r2SCAN+rVV10 run on orthorhombic NaMnSb [Cmcm] finished: mass density = 4.63 g/cm³, energy relative to competing phases = 67 meV atom⁻¹, cohesive energy = 2.89 eV/atom [lab value: NaMnSb (Cu2Sb type, P4/nmm): density = 4.39 g/cm³ (measured density)]
r²SCAN run on orthorhombic TaVC [Pca21] finished: formation energy = -0.56 eV/atom
HSEsol run on rhombohedral CdGeN2 (cadmium germanium nitride) [R-3m] finished: total magnetic moment per atom = 0.00 Bohr magnetons per atom
r²SCAN run on monoclinic AgAsO3 [C2/m] finished: mass density = 6.30 g/cm³, energy relative to competing phases = 36 meV atom⁻¹, cohesive energy = 3.80 eV/atom